Calculated properties

A bismuth substitutional on silicon in a-Si–O (33.3 at.% Si and 66.7 at.% O) (averaged over sites) was studied in r2SCAN (remark: the same calculation in HSE06 failed its lab check; a learned potential made the glass), where its charge-state transition level (+/0) referenced to the VBM equals 0.81 eV, its acceptor ionization energy (0/-) equals 2.05 eV and its charge-state transition level (-/2-) referenced to the VBM equals 6.69 eV.
V2TaB6 (space group P6/mmm, hexagonal) was studied in r2SCAN, where its magnitude of the V quadrupole coupling constant equals 2.71 MHz, its highest NQR transition frequency for V equals 0.581 MHz, its V_zz at the B nucleus equals -0.31 ×10²¹ V/m², its (V_xx − V_yy)/V_zz at the B site equals 0.38, its magnitude of the B quadrupole coupling constant equals 0.306 MHz and its highest NQR transition frequency for B equals 0.157 MHz.
Rh7Y4Ge6 (space group Im-3m, cubic) was studied in r2SCAN, where its unscreened Drude plasma frequency ħω_p equals 2.83 eV, its lowest plasmon energy ħω_pl equals 16.55 eV, its total solar absorptance of an opaque surface equals 47 %, its daylight transmission at 10 nm thickness equals 20 % and its interband ε_2 averaged over 800–2500 nm equals 25.
SrMo2(PO4)3 (space group P-1) was studied in r²SCAN+U, where its elastic constant C11 equals 88.8 GPa, its elastic constant C12 equals 12.4 GPa, its elastic constant C13 equals 50.1 GPa, its elastic constant C22 equals 87.8 GPa, its elastic constant C23 equals 51.7 GPa and its elastic constant C33 equals 160 GPa.
Within r2SCAN, Sn3Rh4Mg (space group I4/mmm, tetragonal) is found to have an ε′(633 nm) of 2.2 and a dielectric loss factor ε″ at 633 nm wavelength of 13.
Within r2SCAN, Zn2TlK2F7 (space group I4/mmm, tetragonal) is found to have a V_zz at the Zn nucleus of -1.05 ×10²¹ V/m², a (V_xx − V_yy)/V_zz at the Zn site of 0.00, a magnitude of the Zn quadrupole coupling constant of 3.09 MHz and a highest NQR transition frequency for Zn of 0.926 MHz.
Within r²SCAN+rVV10, SrGe2Br6 (space group P2_1/c, monoclinic) is found to have a conduction-band effective mass of 1.20 m0.
Within r²SCAN+rVV10, Hf2MnK2Te6 (space group C2/m, monoclinic) is found to have a Weiss temperature of -21 K.
Al4W2Ca (space group I4/mmm, tetragonal) was studied in r2SCAN, where its imaginary part of the interband dielectric function at 3 eV equals 11 and its imaginary part of the interband dielectric function at 5 eV equals 14.
Within PBEsol, V4ScZr3Ge4 (space group I4mm, tetragonal) is found to have a formation energy of -0.72 eV per atom.
AuRh3 (space group Pm-3m, cubic) (with the lattice vectors of Pt3Au) was studied in MACE-MPA-0 (machine-learned potential) (remark: without LO-TO splitting), where its highest Γ-point phonon frequency equals 150 1/cm.
Sn2NiCa2 (space group Pmmn, orthorhombic) was studied in r2SCAN, where its rigidity modulus equals 29.7 GPa, its elastic modulus equals 75.6 GPa, its Poisson's ratio equals 0.27, its crystallographic density D_x equals 5.05 g cm⁻³, its hydrostatic bulk modulus equals 55.7 GPa and its universal anisotropy equals 0.10.
Within r²SCAN+U, Cs2U(BO3)2 (space group R-3m) is found to have an abs(m_spin) on U (SOC) of 1.59 μ_B and a total spin magnetization with SOC of 1.89 μB per formula unit.
The 119Sn Mössbauer spectrum of Rh2PtSn4 (space group C2/m) was studied in r2SCAN, where its mean IS (vs. CaSnO3 or SnO2) equals 1.93 mm/s.
Within r²SCAN+U, CrLaF6 (space group R-3m, rhombohedral) is found to have a Weiss temperature of 0.34 K.
Within HSE06, Mg2IrSi2 (space group P4/mbm) is found to have a calculated band gap of 0.00 eV.
Within r2SCAN, Zn2Ag15Y2 (space group R-3m, rhombohedral) is found to have an Y 4d projected DOS at the Fermi level (states/eV per Y atom) of 1.47, an Ag 4d projected DOS at the Fermi level (states/eV per Ag atom) of 0.059 and a Zn 3d projected DOS at the Fermi level (states/eV per Zn atom) of 0.004.
CaIn2SnO6 (space group R3) (+0.75% biaxial strain in the (10-10) plane) was studied in LDA, where its calculated band gap equals 1.67 eV.
UHgTl2Br8 (space group P2/m, monoclinic) was studied in r²SCAN+U shifted to the HSE06 gap, where its energy at which direct absorption first reaches 1 per micrometre equals 3.29 eV, its calculated absorption onset energy minus bandgap equals 0.53 eV, its energy at which direct absorption first reaches 10 per micrometre equals 4.61 eV, its α at 589 nm (direct transitions only) equals 0.00 per μm and its ideal PCE at 0.5 μm absorber thickness (direct transitions only) equals 2.5 %.
The carbon–hydrogen complex (C_N–H_i) in GaN was studied in HSE06 (remark: shallow levels aren't counted), where its lowest-energy charge state throughout the bandgap equals 0 e.
Zr2Ge (space group I4/mcm, tetragonal) was studied in BEEF-vdW, where its lowest zone-centre optic mode frequency (negative when imaginary) equals 127.2 1/cm.
Na5MnI8 (space group Cmmm) was studied in r²SCAN+U+rVV10, where its electron effective mass m_e* along the a direction equals 2.7 m0, its electron m* (∥ c) equals 5.4 m0 and its m_e* along b equals 24 m0.
Ag2SnTeS2 (space group Cmc21) was studied in r²SCAN+rVV10, where its energy above hull (E_hull) equals 79 meV per atom, its cohesion energy equals 3.30 eV per atom, its crystallographic density D_x equals 5.45 g cm⁻³ and its formation energy with SOC equals -0.218 eV per atom.
Within HSE06, Mo2CaO4 (space group Cm, monoclinic) is found to have a calculated band gap of 2.30 eV.
Within N12-SX, NiHf (space group P31m) is found to have a calculated band gap of 0.00 eV.
BiScGaO4 (space group R-3m) was studied in r2SCAN, where its crystallographic density D_x equals 6.92 g cm⁻³, its signed distance to the hull of all other phases (positive above) equals 133 meV per atom, its cohesion energy equals 5.24 eV per atom and its DOS at the Fermi level equals 0.03 per eV per atom.
AlLa5Te4 (space group I4/m, tetragonal) was studied in r²SCAN+rVV10, where its interband ε_2 averaged over 800–2500 nm equals 14.
A chlorine substitutional on oxygen in BaNaP3O9 (space group P2_12_12_1, orthorhombic) (4a site at (0.01, 0.06, 0.93)) was studied in r²SCAN with HSE06 band edges, where its zero-phonon line for hole capture in charge state -1 equals 4.35 eV, its Franck-Condon shift d_FC for capture of a hole by a center of charge -1 equals 1.77 eV, its average phonon energy ⟨ħω⟩ for hole trapping at a defect of charge -1 equals 58 meV, its lower limit on the Huang–Rhys factor for hole capture by a center of charge -1 equals 30.5, its classical barrier ΔE_b for non-radiative hole capture in the -1 charge state equals 0.94 eV and its photoluminescence peak energy for radiative recombination of a valence-band hole with the defect in charge state -1 equals 2.58 eV.
Al3BP4 (space group P-4m2, tetragonal) was studied in PBEsol, where its formation energy equals -0.36 eV per atom.
InRh3Hf2 (space group P4/mmm, tetragonal) was studied in r2SCAN, where its imaginary part of the interband dielectric function at 0.5 eV equals 32, its imaginary part of the interband dielectric function at 0.75 eV equals 21, its imaginary part of the interband dielectric function at 1 eV equals 17, its imaginary part of the interband dielectric function at 1.25 eV equals 19, its imaginary part of the interband dielectric function at 1.5 eV equals 18 and its imaginary part of the interband dielectric function at 2 eV equals 14.
Within HSE06+D3(BJ), C16H20Te2 (space group P-1) (remark: doubtful) is found to have a conduction-band effective mass of 1.88 m0.
monoclinic fergusonite NbLuO4 was studied in r2SCAN, where its lowest zone-centre optic mode frequency (negative when imaginary) equals 113.5 1/cm, its Tr(κ_L)/3 at room temperature equals 4.908 W m⁻¹ K⁻¹ and its mean κ_lat of the monoisotopic crystal at room temperature equals 4.910 W m⁻¹ K⁻¹.